Calculated properties

HSE06+D3(BJ) predicts that TaBSe (space group R-3m) has a unit-cell volume (hexagonal axes, Z = 6) of 253.1 Å³.

PET-OMat-S (machine-learned potential) predicts that cubic CsMnCl3 has a unit-cell volume (Z = 1) of 137.0 Å³.

WC predicts that Cu3SbTe2S2 (space group Cmm2) (remark: doubtful: it relaxed to a cell whose proportions differ from the given one's by over 8%) has a unit-cell volume (Z = 2) of 369.1 Å³.

revPBE gives AuAg (space group P-6m2) a unit cell volume (Z = 1) of 37.14 Å³ and a volume per atom of 18.57 Å³.